With HSE06+BSE, we obtain for Mg2TiSiN4 (space group Pmn2_1) (+1% biaxial strain parallel to (001)) an exciton binding energy (lowest direct state) of 0.621 eV and a 589 nm refractive index with excitonic contributions included of 2.416.

Calculations on LaCuAl2 (space group Cmcm) with r2SCAN (remark: metallic, and in good metals electrons carry most of the heat) yield a B/G ratio of 1.79, a longitudinal wave speed cL of 5.24 km/s, a transverse wave speed cT of 2.97 km/s, an average acoustic velocity of 3.30 km/s, a Debye temperature of 356 K and an amorphous limit of the lattice thermal conductivity of 0.82 W/mK.

Calculations on substitutional Si on the P site in copper(I) tetrathiophosphate (Cu3PS4) (space group I-42m) (1 out of 4) with LDA (remark: doubtful: it includes the strain energy of another functional's geometry) yield a substitution energy of -1.2 eV.

Calculations on HgPd2PtO6 (space group Cmmm) with r2SCAN yield a volume of 12 Å^3/atom.

Calculations on ReCo2 (space group Fd-3m) with r2SCAN yield a crystallographic density Dx of 14.20 g cm⁻³, an E_compound − E_competing phases of 75 meV/atom, an atomization energy per atom of 5.59 eV/atom and a total DOS at the Fermi energy of 0.71 per eV per atom.

With r²SCAN+D3(BJ), we obtain for C2H6O6 (space group P21/c) (at 1.5 GPa) a min. optical phonon freq. at Γ (imag. as negative) of 72.78 cm-1.

Calculations on the (11-21) La6Ga2Ge surface (space group P-62m) with r2SCAN yield a surface energy σ of 0.8 J/m^2.

With r²SCAN+rVV10, we obtain for ZrTaV2Se6 (space group P-3c1) (remark: the magnetic order is undecided) a net magnetization of 0.0 μB per atom.

With HSE06, we obtain for ZrTaC2 (space group P-3m1) a formation energy of -0.9 eV/atom.

With r2SCAN, we obtain for NiPd3Ga4 (space group R3) a partial DOS of Ni 3d states at EF per eV and Ni atom of 0.49, a partial DOS of Pd 4d states at EF per eV and Pd atom of 0.16, a partial DOS of Ga 4s states at EF per eV and Ga atom of 0.063 and a partial DOS of Ga 4p states at EF per eV and Ga atom of 0.22.

Calculations on Pt5Ag3 (space group Amm2) with r2SCAN yield an occupation n_5d per Pt atom of 9.0, a Pt 5d-band center vs. EF (occupied states) of -2.99 eV, an occupation n_4d per Ag atom of 9.8 and an Ag 4d-band center vs. EF (occupied states) of -4.45 eV.

With r²SCAN+rVV10, we obtain for C18H20N8NiO2 (space group P-1) an n-type DOS effective mass of 4.8 mₑ, a conduction band effective density of states Nc at room temperature of 2.6e+20 cm⁻³, an energy of the next conduction band above the lowest one of 1.08 eV, an effective mass (holes) of 12 mₑ, a valence-band density-of-states effective mass of 11 mₑ and a Nv at room temperature of 8.6e+20 cm⁻³.